DFT results

Crystal  Space group  measured  Functional  Remark  Result
C₁₀H₁₈N₄O₂  P2₁2₁2  -  HSE  -  theoretical minimum direct energy gap 5.85 eV; theoretical energy gap including spin-orbit interaction 5.80 eV
O6 Pt1 Sr3 Zn1  R3̄c  -  r²SCAN  -  theoretical minimum direct energy gap 3.14 eV; theoretical energy gap including spin-orbit interaction 3.02 eV
Cr1 Ga3  P4₂/mnm  -  r²SCAN  -  theoretical minimum direct energy gap 0.50 eV
Pd3 S6 Sc2  Im3̄m  -  HSE  -  theoretical minimum direct energy gap 2.50 eV
Be1 Cl2  Cmce  Be1 Cl2 (α' (metastable, orthorhombic body-centred, SiS2 type), Ibam): density = 1.899 g/cm³  HSE06+D3  -  theoretical minimum direct energy gap 7.31 eV; density ρ 2.59 g/cm3; signed distance to the hull of all other phases (positive above) 257 meV/atom
Cu1 K1 S1 Se2 Ti1  Cmcm  -  HSE  -  theoretical minimum direct energy gap 0.38 eV; theoretical energy gap including spin-orbit interaction 0.36 eV
Hf2 O5 Sn1  C2/c  -  HSE  -  theoretical minimum direct energy gap 3.60 eV; density ρ 8.55 g/cm3
Al1 Fr2 Ga1 Se4  C2  -  HSE  -  theoretical minimum direct energy gap 3.46 eV; theoretical energy gap including spin-orbit interaction 3.43 eV; theoretical smallest direct gap including spin–orbit coupling (SOC) 3.45 eV
F8 Sn2 W1  C2/m  -  HSE  -  theoretical minimum direct energy gap 2.01 eV
Mn2 Se4 Ti1 Tl2  C2/m  -  HSE  -  theoretical minimum direct energy gap 1.37 eV; theoretical energy gap including spin-orbit interaction 1.22 eV
HgS  Pnma  HgS (α (cinnabar, hexagonal), P3121): band gap = 2.0 eV  HSE  -  theoretical minimum direct energy gap 2.86 eV
Cs1 Pr1 Se2  R3̄m  -  HSE  4f levels left out  theoretical minimum direct energy gap 3.11 eV; theoretical energy gap including spin-orbit interaction 2.43 eV